Computed values

Mo1 Ni1 Pt1 W1 (space group Pmmm)
functional: DFT (LDA)
conventional cell volume: 54.94 Å³
number of atoms in the cell: 4
volume per atom: 13.74 Å³

TiZn (space group P4/nmm)
functional: DFT (PBEsol)
conventional cell volume (Z = 2): 60.16 Å³
volume per atom: 15.04 Å³

CaLaFe4Ge4 (space group P4/mmm)
functional: DFT (PBEsol)
conventional cell volume (10 atoms): 163.5 Å³

Al1 Ni1 Ta1 (space group Amm2)
functional: DFT (r2SCAN)
conventional cell volume: 333.8 Å³
number of formula units Z: 8

Mg3 Se1 Te3 Zn1 (space group Pmm2)
functional: DFT (PBEsol)
conventional cell volume: 241.0 Å³
number of formula units Z: 1

Mo4 S7 Te1 (space group R3m)
functional: PET-OMat-S (machine-learned potential)
conventional cell volume (hexagonal axes): 705.6 Å³
number of formula units Z: 3

Ga1 Ir5 Mo1 Rh1 (space group Pmmm)
functional: OFR2
conventional cell volume: 112.9 Å³
number of formula units Z: 1
volume per atom: 14.12 Å³

MgRh2AgB (space group P4/mmm)
functional: SCAN
conventional cell volume (Z = 1): 70.51 Å³
volume per atom: 14.10 Å³